Calculated properties

When RbSr2USe5 in Immm is calculated with r2SCAN+rVV10, the nearest neighbours (U–Se) is 2.65 Å, the nearest neighbours (Sr–Se) is 3.03 Å and the nearest neighbours (Rb–Se) is 3.84 Å.
We ran r²SCAN on Zr5Ti4Ir4 in I4/m and found that its formation energy is -0.70 eV/atom.
When Zr on Y's site in Y4Hf3O12 in P-1 (site 2i at 0.11 0.13 0.4) is calculated with r2SCAN with HSE06 band edges (remark: further charges may be stable), the zero phonon line (hole capture at charge 0) is 5.23 eV, the relaxation energy (hole capture at charge 0) is 1.06 eV, the mean phonon energy (hole capture at charge 0) is 65 meV, the lower bound on the Huang Rhys factor (hole capture at charge 0) is 16.4, the classical barrier to nonradiative capture (hole capture at charge 0) is 4.10 eV and the emission peak if radiative (hole capture at charge 0) is 4.17 eV.
When NaLaSnO4 in P4/nmm is calculated with r2SCAN+D3(BJ), the lowest optical phonon at the zone centre (negative if imaginary) is -30.87 cm⁻¹, the mean electronic relative permittivity is 3.772, the long-wavelength refractive index (mean over directions) is 1.942 and the birefringence (extraordinary less ordinary index) is -0.024.